rev-vdW-DF2 run on VHfSe2S2 (P3m1) finished: conventional cell volume (6 atoms) = 126.3 Å³
r2SCAN run on Rb₃K(TeO₃)₂ (P-3m1) finished: conventional cell volume = 268.7 Å³, number of atoms in the cell = 12
PET-OMAD-S (machine-learned potential) run on Cd₃Cu₃P₄ (P-42m) finished: conventional cell volume (10 atoms) = 187.7 Å³
r²SCAN+U run on La₂NiVO₆ (P2₁/c) finished: conventional cell volume = 239.4 Å³, number of atoms in the cell = 20
r²SCAN+D3(BJ) run on ZrSeHI (R3m) finished: conventional cell volume (hexagonal axes) = 249.0 Å³, number of formula units Z = 3
PBEsol run on Rb₂Cs₂Au₈As₃P (C222) finished: conventional cell volume = 1049 Å³, number of atoms in the cell = 32, volume per atom = 32.79 Å³
r2SCAN run on RbZr2(AsO4)3 (R-3c) finished: conventional cell volume (hexagonal axes) = 1783 Å³, number of formula units Z = 6
r²SCAN+rVV10 run on Sr₂SiTe₂Se₂ (P2₁/m) finished: conventional cell volume = 423.2 Å³, number of formula units Z = 2
optB88-vdW run on ZnSe (R3m) finished: conventional cell volume (hexagonal axes, Z = 9) = 419.4 Å³
r2SCAN run on Ti4GaSbN2 (P-6m2) finished: conventional cell volume (Z = 1) = 110.1 Å³, volume per atom = 13.76 Å³
r2SCAN run on Ca₅Pd (Pmma) finished: conventional cell volume = 426.6 Å³, number of atoms in the cell = 12
HSE06 run on CdMg₇O₈ (P3m1) finished: conventional cell volume (16 atoms) = 197.4 Å³